r2SCAN run on hexagonal Ni₃In₂Ge (space group #191), -1.6% biaxial strain in the (11-20) plane finished: average volume per atom = 15.8 Å³ per atom
r2SCAN+U run on orthorhombic Mg₁₄CoVO₁₆ (space group #47), at 300 K finished: ω at 50% κ_ph accumulation (100 nm grains) = 174 cm⁻¹, ω at 90% κ_ph accumulation (100 nm grains) = 383 cm⁻¹
r2SCAN run on tetragonal SrMgIn₃ (space group #119) finished: 4d-projected local density of states at the Fermi level per eV per strontium atom = 0.27, 5s-projected local density of states at the Fermi level per eV per indium atom = 0.032, 5p-projected local density of states at the Fermi level per eV per indium atom = 0.24
r2SCAN run on (111)-oriented Mg6Cu16Si7-type Zr₆Ni₁₆Ge₇ surface, no spin finished: specific surface energy = 2.14 J/m²
r2SCAN+rVV10 run on orthorhombic LiPrIn₂ (space group #63) finished: ΔH_f = -0.56 eV atom⁻¹
r2SCAN+U shifted to the HSE06 gap run on tetragonal ZrGeMoO₆ (space group #102) finished: n(0) = 2.26, clamped-ion dielectric permittivity ε(∞) = 5.10, refractive index n (λ = 589 nm) = 2.25, zero-frequency electronic birefringence Δn(0) = 0.110, optical anisotropy Δn (589 nm) = 0.031, direct-transition absorption onset at α = 1 × 10⁴ cm⁻¹ = 1.87 eV
r2SCAN on a learned potential's paths run on rhombohedral Sr₃SmRhO₆ (space group #167), interstitial strontium diffusion, ion charge: 2, path: the easiest finished: diffusion energy barrier = 0.31 eV
r2SCAN run on orthorhombic Na₃Al₂(PO₄)₂F₃ (space group #36) finished: number of electrons in occupied 2p states per F atom = 5.7, DOS-weighted average of E − E_VBM over occupied F 2p states = -3.90 eV
r2SCAN run on rhombohedral SmOF finished: 11 component of the elastic stiffness tensor in Voigt notation = 233 GPa, 12 component of the elastic stiffness tensor in Voigt notation = 103 GPa, 13 component of the elastic stiffness tensor in Voigt notation = 96.6 GPa, 33 component of the elastic stiffness tensor in Voigt notation = 213 GPa, 44 component of the elastic stiffness tensor in Voigt notation = 73.4 GPa, 14 component of the elastic stiffness tensor in Voigt notation = 16.3 GPa
r2SCAN run on Sc2Zn16Ge (space group R3m) finished: magnetic moment per atom = 0.00 Bohr magnetons per atom
r2SCAN+rVV10 run on Cd3ZnSe4 (space group P-43m) finished: cadmium electric field gradient (V_zz) = 3.10 ×10²¹ V/m², electric field gradient asymmetry η at the cadmium nucleus = 0.00, zinc electric field gradient (V_zz) = 0.00 ×10²¹ V/m², selenium electric field gradient (V_zz) = 3.08 ×10²¹ V/m², electric field gradient asymmetry η at the selenium nucleus = 0.00
r2SCAN+rVV10 run on orthorhombic K₂NaAgCl₄ (space group #74) finished: computed smallest valence-to-conduction band separation at the same k-point = 3.66 eV
r2SCAN run on monoclinic Sr₂CaSn₆ (space group #12), 119Sn Mössbauer spectrum finished: mean IS (vs. CaSnO₃ or SnO₂) = 2.30 mm/s
r2SCAN0 run on monoclinic CuZn₂AlTe₄ (space group #5) finished: computed band gap = 2.98 eV
HSE06 run on monoclinic PaCl₅ (space group #15) finished: computed smallest valence-to-conduction band separation at the same k-point = 3.79 eV
r2SCAN run on Gd2Zr2O7 (space group C2/m), at 600 K finished: ω at 50% κ_ph accumulation (100 nm grains) = 56 cm⁻¹, ω at 90% κ_ph accumulation (100 nm grains) = 367 cm⁻¹
r2SCAN run on tetragonal Y₂IrSi₂ (space group #127) finished: bulk resistivity times mean free path along the axis where the product is largest = 19.5 ×10⁻¹⁶ Ω m²
r2SCAN with HSE06 band edges run on orthorhombic Sr₂GeO₄ (space group #33), chlorine replacing oxygen (ClO), site 4a at 0.14 0.33 0.61 finished: ZPL (h⁺ capture at q = -1) = 3.90 eV, lattice relaxation energy for hole capture by the -1 charge state = 1.38 eV, average vibrational quantum for hole capture by a center of charge -1 = 53 meV, classical activation barrier to radiationless hole capture at a centre of charge -1 = 1.15 eV, E_em (radiative h⁺ capture, initial charge -1) = 2.52 eV, luminescence band width at 300 K for capture of a hole by the defect with charge -1 = 0.73 eV
r2SCAN+rVV10 run on cubic Cs₂CuScBr₆ (space group #225) finished: DOS-weighted average of E − E_VBM over occupied Br 4p states = -2.93 eV
r2SCAN run on orthorhombic Sc₆NiZn₅ (space group #65) (remark: metallic, and in good metals electrons carry most of the heat) finished: Pugh's ratio B/G = 1.76, longitudinal sound velocity = 5.50 km/s, speed of sound (transverse waves) = 3.13 km/s, Debye velocity = 3.48 km/s, Debye characteristic temperature = 395 K, minimum phonon thermal conductivity = 0.95 W/mK
r2SCAN+rVV10 run on triclinic C₂₂H₃₂CoN₂O₁₀ (space group #1) finished: cobalt site moment = 2.56 μB
the study of a defect (r2SCAN, along one configuration coordinate) run on X2-Y₂SiO₅ (space group #15), bismuth replacing silicon (BiSi) finished: FWHM of the defect emission band at 300 K = 0.70 eV, HR factor of the defect = 20.2
r2SCAN+SOC run on trigonal Pb₂CdBr₆ (space group #147) finished: spin-orbit-induced spin splitting in the valence band = 0.00 meV, valence-band linear Rashba/Dresselhaus spin-splitting coefficient = 0.00 eV Å, conduction-electron spin splitting = 0.00 meV, SOC-induced spin-splitting parameter α (conduction band) = 0.00 eV Å
r2SCAN run on tetragonal Ca₂AuSn (space group #123) finished: 3d-projected local density of states at the Fermi level per eV per calcium atom = 0.37, 5d-projected local density of states at the Fermi level per eV per gold atom = 0.035, 5s-projected local density of states at the Fermi level per eV per tin atom = 0.045, 5p-projected local density of states at the Fermi level per eV per tin atom = 0.40